Ca8PtSn2 (space group C2/m), 119Sn Mössbauer spectroscopy; DFT-r2SCAN; isomer shift against CaSnO3 or SnO2 (Sn) 1.82 mm/s; quadrupole splitting (Sn) -0.56 mm/s; field gradient Vzz (Sn) 5.93 ×10²¹ V/m²; field gradient's asymmetry (Sn) 0.91
SrSnS2 (space group P21/c), 119Sn Mössbauer spectroscopy; r2SCAN+rVV10; isomer shift against CaSnO3 or SnO2 (Sn) 3.07 mm/s; quadrupole splitting (Sn) 1.32 mm/s; field gradient Vzz (Sn) -15.8 ×10²¹ V/m²; field gradient's asymmetry (Sn) 0.25
Ru2TaSn (space group I4/mmm), 119Sn Mössbauer spectroscopy; DFT-r2SCAN; isomer shift against CaSnO3 or SnO2 (Sn) 1.20 mm/s; quadrupole splitting (Sn) -0.14 mm/s; field gradient Vzz (Sn) 1.63 ×10²¹ V/m²; field gradient's asymmetry (Sn) 0.00
TlAcSnCl6 (space group P42nm), 119Sn Mössbauer spectroscopy; r2SCAN+rVV10; isomer shift against CaSnO3 or SnO2 (Sn) 4.38 mm/s; quadrupole splitting (Sn) 0.15 mm/s; field gradient Vzz (Sn) -1.71 ×10²¹ V/m²; field gradient's asymmetry (Sn) 0.61
LaZnSn (space group P63/mmc), 119Sn Mössbauer spectroscopy; DFT-r2SCAN; isomer shift against CaSnO3 or SnO2 (Sn) 1.69 mm/s; quadrupole splitting (Sn) 0.41 mm/s; field gradient Vzz (Sn) -4.93 ×10²¹ V/m²; field gradient's asymmetry (Sn) 0.00
Mg4Ag15Sn (space group P4/mmm), 119Sn Mössbauer spectroscopy; DFT-r2SCAN; isomer shift against CaSnO3 or SnO2 (Sn) 2.06 mm/s
PbSn3Cl8 (space group Pm-3m), 119Sn Mössbauer spectroscopy; r2SCAN+rVV10; isomer shift against CaSnO3 or SnO2 (Sn) 4.43 mm/s; quadrupole splitting (Sn) 0.01 mm/s; field gradient Vzz (Sn) -0.13 ×10²¹ V/m²; field gradient's asymmetry (Sn) 0.03
RbAgSnBr4 (space group P21/m), 119Sn Mössbauer spectroscopy; r2SCAN+rVV10; isomer shift against CaSnO3 or SnO2 (Sn) 3.95 mm/s; quadrupole splitting (Sn) 0.82 mm/s; field gradient Vzz (Sn) -9.82 ×10²¹ V/m²; field gradient's asymmetry (Sn) 0.20
KSnSbTe3 (space group P21/m), 119Sn Mössbauer spectroscopy; r2SCAN+rVV10; isomer shift against CaSnO3 or SnO2 (Sn) 2.80 mm/s; quadrupole splitting (Sn) 0.79 mm/s; field gradient Vzz (Sn) -9.53 ×10²¹ V/m²; field gradient's asymmetry (Sn) 0.01
NiHfSnS3 (space group Cmcm), 119Sn Mössbauer spectrum; r2SCAN+rVV10; isomer shift against CaSnO3 or SnO2 (Sn) 3.52 mm/s; quadrupole splitting (Sn) -2.19 mm/s; field gradient Vzz (Sn) 24.0 ×10²¹ V/m²; field gradient's asymmetry (Sn) 0.80
Tl3BiSn2Te6 (space group C2/m), 119Sn Mössbauer spectroscopy; r2SCAN+rVV10; isomer shift against CaSnO3 or SnO2 (Sn) 2.87 mm/s; quadrupole splitting (Sn) -0.10 mm/s; field gradient Vzz (Sn) 1.17 ×10²¹ V/m²; field gradient's asymmetry (Sn) 0.69
Y3CuAl3Sn2 (space group P-62m), 119Sn Mössbauer spectroscopy; DFT-r2SCAN; isomer shift against CaSnO3 or SnO2 (Sn) 1.81 mm/s; quadrupole splitting (Sn) 1.22 mm/s; field gradient Vzz (Sn) -14.7 ×10²¹ V/m²; field gradient's asymmetry (Sn) 0.00
C16H18Br2Sn (space group P21), 119Sn Mössbauer spectrum; r2SCAN+rVV10; isomer shift against CaSnO3 or SnO2 (Sn) 1.58 mm/s; quadrupole splitting (Sn) 3.18 mm/s; field gradient Vzz (Sn) -37.3 ×10²¹ V/m²; field gradient's asymmetry (Sn) 0.42
Sc4Ag3Sn (space group P4/mmm), 119Sn Mössbauer spectrum; DFT-r2SCAN; isomer shift against CaSnO3 or SnO2 (Sn) 1.82 mm/s; quadrupole splitting (Sn) 0.11 mm/s; field gradient Vzz (Sn) -1.33 ×10²¹ V/m²; field gradient's asymmetry (Sn) 0.00
Mn7SnN2 (space group P4/mmm), 119Sn Mössbauer spectroscopy; DFT-r2SCAN; isomer shift against CaSnO3 or SnO2 (Sn) 1.78 mm/s; quadrupole splitting (Sn) -0.78 mm/s; field gradient Vzz (Sn) 9.42 ×10²¹ V/m²; field gradient's asymmetry (Sn) 0.00
KNaSnF6 (space group Pna21), 119Sn Mössbauer spectroscopy; DFT-r2SCAN; isomer shift against CaSnO3 or SnO2 (Sn) -0.28 mm/s; quadrupole splitting (Sn) 0.13 mm/s; field gradient Vzz (Sn) -1.61 ×10²¹ V/m²; field gradient's asymmetry (Sn) 0.19
SnTeSe (space group Pnma), 119Sn Mössbauer spectroscopy; r2SCAN+rVV10; isomer shift against CaSnO3 or SnO2 (Sn) 2.77 mm/s; quadrupole splitting (Sn) -0.69 mm/s; field gradient Vzz (Sn) 7.57 ×10²¹ V/m²; field gradient's asymmetry (Sn) 0.79
Hg2SnF6 (space group P-1), 119Sn Mössbauer spectroscopy; r2SCAN+rVV10; isomer shift against CaSnO3 or SnO2 (Sn) -0.21 mm/s; quadrupole splitting (Sn) -0.83 mm/s; field gradient Vzz (Sn) 9.70 ×10²¹ V/m²; field gradient's asymmetry (Sn) 0.40
Fe4Pd15Sn (space group P4/mmm), 119Sn Mössbauer spectroscopy; DFT-r2SCAN; isomer shift against CaSnO3 or SnO2 (Sn) 1.64 mm/s; quadrupole splitting (Sn) -0.04 mm/s; field gradient Vzz (Sn) 0.48 ×10²¹ V/m²; field gradient's asymmetry (Sn) 0.00
DyCuSn (space group P63mc), 119Sn Mössbauer spectroscopy; DFT-r2SCAN; isomer shift against CaSnO3 or SnO2 (Sn) 1.66 mm/s; quadrupole splitting (Sn) -0.62 mm/s; field gradient Vzz (Sn) 7.49 ×10²¹ V/m²; field gradient's asymmetry (Sn) 0.00
CaGaSn (space group P63/mmc), 119Sn Mössbauer spectroscopy; DFT-r2SCAN; isomer shift against CaSnO3 or SnO2 (Sn) 1.90 mm/s; quadrupole splitting (Sn) 0.67 mm/s; field gradient Vzz (Sn) -8.13 ×10²¹ V/m²; field gradient's asymmetry (Sn) 0.00
Pt3Sn2Ge2 (space group C2/m), 119Sn Mössbauer spectrum; DFT-r2SCAN; isomer shift against CaSnO3 or SnO2 (Sn) 2.07 mm/s; quadrupole splitting (Sn) 0.72 mm/s; field gradient Vzz (Sn) -8.43 ×10²¹ V/m²; field gradient's asymmetry (Sn) 0.41
TiMoSn (space group I4/mmm), 119Sn Mössbauer spectroscopy; DFT-r2SCAN; isomer shift against CaSnO3 or SnO2 (Sn) 1.90 mm/s; quadrupole splitting (Sn) 0.19 mm/s; field gradient Vzz (Sn) -2.26 ×10²¹ V/m²; field gradient's asymmetry (Sn) 0.00
CsKSnS3 (space group C2/m), 119Sn Mössbauer spectroscopy; r2SCAN+rVV10; isomer shift against CaSnO3 or SnO2 (Sn) 1.29 mm/s; quadrupole splitting (Sn) 1.37 mm/s; field gradient Vzz (Sn) -14.6 ×10²¹ V/m²; field gradient's asymmetry (Sn) 0.93
Sc2SnSe4 (space group C2/m), 119Sn Mössbauer spectroscopy; r2SCAN+rVV10; isomer shift against CaSnO3 or SnO2 (Sn) 3.93 mm/s; quadrupole splitting (Sn) 0.27 mm/s; field gradient Vzz (Sn) -3.21 ×10²¹ V/m²; field gradient's asymmetry (Sn) 0.34
Zn4GaSn (space group F-43m), 119Sn Mössbauer spectrum; DFT-r2SCAN; isomer shift against CaSnO3 or SnO2 (Sn) 2.81 mm/s; quadrupole splitting (Sn) 0.00 mm/s
SrIrGaSn (space group R3m), 119Sn Mössbauer spectroscopy; DFT-r2SCAN; isomer shift against CaSnO3 or SnO2 (Sn) 1.86 mm/s; quadrupole splitting (Sn) -0.28 mm/s; field gradient Vzz (Sn) 3.34 ×10²¹ V/m²; field gradient's asymmetry (Sn) 0.00
Sc6SnBi2Te3 (space group C2/m), 119Sn Mössbauer spectroscopy; r2SCAN+rVV10; isomer shift against CaSnO3 or SnO2 (Sn) 1.88 mm/s; quadrupole splitting (Sn) 0.06 mm/s; field gradient Vzz (Sn) -0.77 ×10²¹ V/m²; field gradient's asymmetry (Sn) 0.10
BeSnSb2 (space group I-42d), 119Sn Mössbauer spectroscopy; r2SCAN+rVV10; isomer shift against CaSnO3 or SnO2 (Sn) 1.94 mm/s; quadrupole splitting (Sn) -0.07 mm/s; field gradient Vzz (Sn) 0.90 ×10²¹ V/m²; field gradient's asymmetry (Sn) 0.00
Sc4SnN3 (space group P63/mmc), 119Sn Mössbauer spectroscopy; DFT-r2SCAN; isomer shift against CaSnO3 or SnO2 (Sn) 2.12 mm/s; quadrupole splitting (Sn) 2.63 mm/s; field gradient Vzz (Sn) -31.7 ×10²¹ V/m²; field gradient's asymmetry (Sn) 0.00
Hg3SnTe2Cl6 (space group C2/m), 119Sn Mössbauer spectroscopy; r2SCAN+rVV10; isomer shift against CaSnO3 or SnO2 (Sn) 0.71 mm/s; quadrupole splitting (Sn) 0.11 mm/s; field gradient Vzz (Sn) -1.33 ×10²¹ V/m²; field gradient's asymmetry (Sn) 0.29
ScCoRhSn (space group F-43m), 119Sn Mössbauer spectroscopy; DFT-r2SCAN; isomer shift against CaSnO3 or SnO2 (Sn) 1.28 mm/s; quadrupole splitting (Sn) 0.00 mm/s; field gradient Vzz (Sn) 0.016 ×10²¹ V/m²; field gradient's asymmetry (Sn) 0.00